Task: estimate the EAM (force field) result for monoclinic CoPt4Cu7 [P2/m, monoclinic].
Answer: unit cell volume 146.3 Å³ and number of formula units Z 1

Q: What does SCAN give for tetragonal MgTiZr2C [P4/mmm, tetragonal]?
A: The unit cell volume is 89.54 Å³, the number of formula units Z is 1 and the volume per atom is 17.91 Å³.

Task: estimate the DFT (r2SCAN) result for trigonal PuCuZnP2 [P3m1, trigonal].
Answer: unit cell volume 90.65 Å³ and number of formula units Z 1

Q: What does DFT (r2SCAN) give for VMoS3 [P21/m]?
A: The unit cell volume (Z = 2) is 169.0 Å³ and the volume per atom is 16.90 Å³.

Q: What does PET-MAD-S 1.6 (machine-learned potential) give for hcp Y [P63/mmc]?
A: The unit cell volume is 67.17 Å³, the number of atoms in the cell is 2 and the volume per atom is 33.58 Å³.

Task: estimate the SevenNet-l3i5 (machine-learned potential) result for Cu3AuInSn [P3m1].
Answer: unit cell volume 99.87 Å³, number of formula units Z 1 and volume per atom 16.65 Å³

Task: estimate the r2SCAN+rVV10 result for tetragonal BaIn2Te4 [I422, tetragonal].
Answer: unit cell volume 523.0 Å³ and number of formula units Z 2

Task: estimate the r2SCANh result for orthorhombic CaHfSe3 [Pnma, orthorhombic].
Answer: unit cell volume (Z = 4) 497.2 Å³